Calculated properties

cubic protactinium rhodium antimonide (Pa3Rh3Sb4) (space group I-43d, No. 220), Rh vacancy (VRh), in the growth regime where the defect forms most readily / r2SCAN with HSE06 band edges (remark: further charges may be stable) / formation energy with the Fermi level at midgap: 0.27 eV
orthorhombic strontium tin antimonide (SrSnSb) (space group Cmcm, No. 63) / r2SCAN+rVV10 / Sn–Sb nearest-neighbor distance: 2.93 Å / Sr–Sb nearest-neighbor distance: 3.31 Å
tetragonal calcium aluminum telluride (CaAl2Te4) (space group P4/nbm, No. 125), (100) facet, 12.0 Å thick / r2SCAN+D4 / surface ionisation energy: 5.88 eV
triclinic KFeH4P4O14 (space group P-1, No. 2) / r2SCAN+rVV10 / bulk modulus K: 41 GPa
trigonal platinum aluminum iridium oxide (PtAlIrO6) (space group P-31c, No. 163) / DFT (r2SCAN) / DOS(E_F): 0.33 per eV per atom
rhombohedral CdAlSbS (space group R3m, No. 160) / GW (G0W0@r2SCAN) / calculated direct band gap: 1.31 eV / quasiparticle weight at the valence band maximum: 0.77 / QP renormalization factor Z_CBM: 0.79 / calculated E_gap with SO coupling: 1.12 eV / calculated lowest direct bandgap including spin-orbit interaction: 1.12 eV
trigonal cerium iron iodide (CeFeI6) (space group P-31m, No. 162) / r2SCAN+U+rVV10 / maximum integrated spin magnetization within an atomic sphere: 3.65 μ_B
rhombohedral intermetallic Y3MgIr8 (space group R3m, No. 160) / DFT (r2SCAN) / Re(ε) at 633 nm: -12 / ε_2 at 633 nm: 41
tetragonal iron germanide (Fe7Ge) (space group I4/mmm, No. 139) / r2SCAN+SOC / spin part of the magnetisation: 2.23 T
tetragonal strontium silver indium selenide (SrAg2InSe4) (space group I-42m, No. 121) / r2SCAN+rVV10 / Im ε_inter at ħω = 3 eV: 5.0 / Im ε_inter at ħω = 5 eV: 6.8
orthorhombic calcium aluminum oxide (Ca2Al2O5) (space group Fmmm, No. 69), O vacancy (VO), 8f site at (0.25, 0.25, 0.25) / r2SCAN with HSE06 band edges (remark: further charges may be stable) / unpaired-electron count n_unp at a net charge of +2: 0.00 / unpaired-electron count n_unp at a net charge of +1: 1 / unpaired-electron count n_unp at a net charge of 0: 0.00
orthorhombic intermetallic ZrPtNi2Pd2 (space group Imm2, No. 44) / DFT (LDA) (remark: doubtful: the cell and its end members may not have kept one structure) / excess enthalpy over a mechanical mixture of F-43m ZrPtNi4 and F-43m ZrPtPd4: 11.12 meV/atom
KMgInCl6 (space group P-31c) / r2SCAN+rVV10 shifted to the HSE06 gap / refractive index at 589 nm (E ⊥ c): 1.71 / refractive index n in the crystallographic c direction at λ = 589 nm: 1.69
cubic Cs2SbCl7 (space group Fm-3m, No. 225) / r2SCAN+SOC / spin splitting of the valence band: 0.00 meV / valence-band spin-splitting coefficient α: 0.00 eV Å / conduction band spin-splitting energy: 0.00 meV / conduction band spin splitting parameter α_c: 0.00 eV Å
tetragonal yttrium palladium germanide (YPd6Ge) (space group P4/mmm, No. 123) / DFT (r2SCAN) / mean Bader basin volume V_Bader of Y: 13.1 Å^3 / mean Bader basin volume V_Bader of Pd: 16.9 Å^3 / mean Bader basin volume V_Bader of Ge: 13.6 Å^3
RuCo (space group Pmma) / PBEsol+DMFT / largest persistent d-electron local moment in the paramagnet: 0.412 μ_B / max. d-shell μ_inst: 1.561 μ_B / ratio of the quasiparticle effective mass to the band mass: 1.562
orthorhombic calcium rhodium silicide (CaRh3Si2) (space group Imma, No. 74) / DFT (r2SCAN) / formation energy from the elements: -0.99 eV atom⁻¹
orthorhombic ordered Cs0.8Rb0.2Cl (space group Immm, No. 71) / r2SCAN+rVV10 / electric field gradient V_zz at Rb: -1.74 ×10²¹ V/m² / EFG asymmetry parameter η at the Rb site: 0.73 / absolute value of eQV_zz/h at the rubidium nucleus: 5.61 MHz / highest Rb NQR frequency: 3.04 MHz
orthorhombic ordered In0.75Al0.25As (space group Pmm2, No. 25) / HISS / calculated lowest direct band-gap energy E_dir: 1.353 eV
tetragonal magnesium gold germanide (Mg4Au3Ge) (space group P4/mmm, No. 123) / DFT (r2SCAN) / formation energy from the elements: -0.47 eV atom⁻¹
orthorhombic hafnium niobium iridium oxide (HfNb2IrO8) (space group Cmmm, No. 65), (100) facet, 10.2 Å thick / vdW-DF2 / E_vac − E_F: 5.61 eV
Al8SbAs7 (space group F-43m) / DFT (r2SCAN) / Al rms vibrational amplitude per axis at 0 K: 5.2 pm / Al rms vibrational amplitude per axis at 300 K: 9.1 pm / As rms vibrational amplitude per axis at 0 K: 4.1 pm / As rms vibrational amplitude per axis at 300 K: 8.4 pm / Sb rms vibrational amplitude per axis at 0 K: 3.8 pm / Sb rms vibrational amplitude per axis at 300 K: 8.7 pm
rhombohedral BiSc(BO3)2 (space group R-3, No. 148), substitutional Sn impurity at the Bi site (SnBi) / DD-RSH-CAM / (+/-) thermodynamic transition level above the valence band edge: 3.43 eV / (+/-) thermodynamic transition level below the conduction band edge: 2.93 eV
monoclinic IrSiS (space group P2_1/c, No. 14), hole-type charge carriers / HSE06+SOC / maximum S²σ/τ at 300 K for abs(S) ≥ 100 μV/K: 18 ×10¹⁰ W/(m K² s)